First-principles data

[r²SCAN with HSE06 band edges] La₃AgSiS₇ (P6₃), Si vacancy, at the chemical potential limit most favorable to the defect (remark: further charges may be stable): defect formation energy of the +2 charge state for EF at the valence band edge = -0.15 eV, defect formation energy of the +1 charge state for EF at the valence band edge = 1.02 eV, defect formation energy of the 0 charge state for EF at the valence band edge = 2.19 eV, defect formation energy of the -2 charge state for EF at the valence band edge = 5.12 eV, defect formation energy of the -4 charge state for EF at the valence band edge = 9.16 eV